According to r²SCAN, MgIrSn2 [Cmcm] (remark: metallic, and in good metals electrons carry most of the heat) has a Pugh's ratio B/G of 2.19, a longitudinal acoustic velocity of 4.33 km s⁻¹, a S-wave velocity V$_{S}$ of 2.31 km s⁻¹, an average elastic wave velocity v$_{m}$ of 2.58 km s⁻¹, a T$_{Debye}$ of 281 K and a κ$_{L}$,min of 0.67 W/(m·K).
At the r²SCAN+U level, Sr3TiMoO7 [Imm2] shows a Pugh's ratio B/G of 1.79, a longitudinal acoustic velocity of 7.01 km s⁻¹, a S-wave velocity V$_{S}$ of 3.97 km s⁻¹, an average elastic wave velocity v$_{m}$ of 4.41 km s⁻¹, a T$_{Debye}$ of 554 K and a κ$_{L}$,min of 1.5 W/(m·K).